Sn2ZrS2Se4 (space group C2/m, no. 12)
functional: rVV10
frequency of the lowest Γ-point optical mode (negative values denote imaginary frequencies): 23.30 1/cm

NbWS3Te (space group P3m1)
functional: r2SCAN+D3(BJ)
frequency of the lowest Γ-point optical mode (negative values denote imaginary frequencies): 27.17 1/cm

InHg2AgS4 (space group I-42m, no. 121), +2% uniaxial strain parallel to [001]
functional: r2SCAN meta-GGA
frequency of the lowest Γ-point optical mode (negative values denote imaginary frequencies): 25.66 1/cm

FeScO3 (space group Amm2, no. 38), same cell size and shape as TiFeO3
functional: SevenNet-0 (machine-learned potential)
frequency of the lowest Γ-point optical mode (negative values denote imaginary frequencies): 137.0 1/cm

WK2O4 (space group I-42m, no. 121)
functional: MACE-MPA-0 (machine-learned potential)
frequency of the lowest Γ-point optical mode (negative values denote imaginary frequencies): 74.26 1/cm

AlCu4Mg (space group F-43m, no. 216)
functional: HSE06 hybrid DFT
frequency of the lowest Γ-point optical mode (negative values denote imaginary frequencies): 63.87 1/cm

AuTi3N (space group Pm-3m, no. 221), (001) biaxial strain, ε = +1%
functional: HSE06 hybrid DFT
frequency of the lowest Γ-point optical mode (negative values denote imaginary frequencies): 133.5 1/cm

Ga2In4P3As3 (space group P3m1, no. 156)
functional: r2SCAN meta-GGA
frequency of the lowest Γ-point optical mode (negative values denote imaginary frequencies): 32.74 1/cm

LaNi3Cu2 (space group P6/mmm)
functional: GGA-PBEsol
frequency of the lowest Γ-point optical mode (negative values denote imaginary frequencies): 53.80 1/cm

Al3CuRh2W2 (space group P4mm, no. 99)
functional: PET-MAD-S 1.6 (machine-learned potential)
frequency of the lowest Γ-point optical mode (negative values denote imaginary frequencies): 107.9 1/cm

InYAgNaI6 (space group R3, no. 146), (0001) biaxial strain, ε = +1%
functional: HSE06 hybrid DFT
frequency of the lowest Γ-point optical mode (negative values denote imaginary frequencies): 22.99 1/cm

In3BP4 (space group Amm2)
functional: GFN1-xTB (tight binding)
frequency of the lowest Γ-point optical mode (negative values denote imaginary frequencies): -104.5 1/cm

GaIn3P3As (space group Amm2, no. 38), (001) biaxial strain, ε = +2%
functional: SevenNet-0 (machine-learned potential)
frequency of the lowest Γ-point optical mode (negative values denote imaginary frequencies): 58.55 1/cm

BiGeSbSe4 (space group R3m, no. 160)
functional: DFT-LDA
frequency of the lowest Γ-point optical mode (negative values denote imaginary frequencies): 47.11 1/cm

CuCa (space group Cmcm, no. 63), same cell size and shape as SrCu
functional: BEEF-vdW
frequency of the lowest Γ-point optical mode (negative values denote imaginary frequencies): 93.89 1/cm

foordite (Nb2SnO6)
functional: PET-OMAD-S (machine-learned potential)
frequency of the lowest Γ-point optical mode (negative values denote imaginary frequencies): 61.82 1/cm

S (space group Cmme, no. 67), external pressure of 2 GPa
functional: r2SCAN+D3(BJ)
frequency of the lowest Γ-point optical mode (negative values denote imaginary frequencies): 87.42 1/cm

Hg3PbS4 (space group I-42m, no. 121)
functional: GGA-PBEsol
frequency of the lowest Γ-point optical mode (negative values denote imaginary frequencies): 19.50 1/cm
average ε_∞: 8.780
directionally averaged long-wavelength refractive index: 2.963

Mo5Zr2Ta (space group I4/mmm, no. 139)
functional: PET-OMAD-S (machine-learned potential)
frequency of the lowest Γ-point optical mode (negative values denote imaginary frequencies): 105.3 1/cm

MgCd2Zn2Se5 (space group R3m)
functional: PET-MAD-S 1.6 (machine-learned potential)
frequency of the lowest Γ-point optical mode (negative values denote imaginary frequencies): 28.20 1/cm
average κ_L at 300 K: 5.528 W/(m K)
phonon thermal conductivity κ_ph in the plane normal to c at 300 K: 6.378 W/(m K)
average lattice thermal conductivity of the isotopically pure crystal at 300 K: 5.724 W/(m K)

GaInAg2Se2Te2 (space group C2, no. 5)
functional: PET-MAD-S 1.6 (machine-learned potential)
frequency of the lowest Γ-point optical mode (negative values denote imaginary frequencies): 25.45 1/cm

Co2AgBO4 (space group I-42m, no. 121)
functional: r2SCAN meta-GGA
remark: not the ground state
frequency of the lowest Γ-point optical mode (negative values denote imaginary frequencies): 93.52 1/cm

Ni2Mo (space group Fd-3m, no. 227)
functional: PET-OMat-S (machine-learned potential)
frequency of the lowest Γ-point optical mode (negative values denote imaginary frequencies): 99.34 1/cm

Ga3B2P3Sb2 (space group R3m, no. 160), (0001) biaxial strain, ε = +0.5%
functional: GGA-PBEsol
frequency of the lowest Γ-point optical mode (negative values denote imaginary frequencies): 36.99 1/cm

ordered CdS0.2Te0.8 (space group I-4, no. 82), +1.12% shear deformation between [001] and [110]
functional: GGA-PBEsol
frequency of the lowest Γ-point optical mode (negative values denote imaginary frequencies): 40.56 1/cm

Al2Ga2As3Sb (space group Fmm2, no. 42)
functional: r2SCAN meta-GGA
frequency of the lowest Γ-point optical mode (negative values denote imaginary frequencies): 82.79 1/cm
average κ_L at 300 K: 29.65 W/(m K)
average lattice thermal conductivity of the isotopically pure crystal at 300 K: 30.18 W/(m K)

Cd2Ag2Cs2Te3Se (space group C2, no. 5)
functional: PET-OMAD-S (machine-learned potential)
frequency of the lowest Γ-point optical mode (negative values denote imaginary frequencies): 31.43 1/cm

PdBaGe3 (space group I4mm, no. 107), external pressure of 2 GPa
functional: MACE-MPA-0 (machine-learned potential)
frequency of the lowest Γ-point optical mode (negative values denote imaginary frequencies): 84.82 1/cm

Al3Ga2O8 (space group C2/m, no. 12), ε_biax = +2% in the (010) plane, all other strains zero
functional: SevenNet-0 (machine-learned potential)
frequency of the lowest Γ-point optical mode (negative values denote imaginary frequencies): 139.5 1/cm

In3Sc4N7 (space group R3m, no. 160)
functional: GGA-PBEsol
frequency of the lowest Γ-point optical mode (negative values denote imaginary frequencies): 65.76 1/cm
average ε_∞: 9.848
average κ_L at 300 K: 9.037 W/(m K)
phonon thermal conductivity κ_ph in the plane normal to c at 300 K: 10.34 W/(m K)
average lattice thermal conductivity of the isotopically pure crystal at 300 K: 9.044 W/(m K)
directionally averaged long-wavelength refractive index: 3.138

AlGa6As7 (space group I-4m2, no. 119)
functional: r2SCAN meta-GGA
frequency of the lowest Γ-point optical mode (negative values denote imaginary frequencies): 49.91 1/cm
average κ_L at 300 K: 30.99 W/(m K)
phonon thermal conductivity κ_ph in the plane normal to c at 300 K: 35.84 W/(m K)
average lattice thermal conductivity of the isotopically pure crystal at 300 K: 31.57 W/(m K)

Nb3LiO8 (space group C2/c, no. 15)
functional: MACE-MPA-0 (machine-learned potential)
frequency of the lowest Γ-point optical mode (negative values denote imaginary frequencies): 61.79 1/cm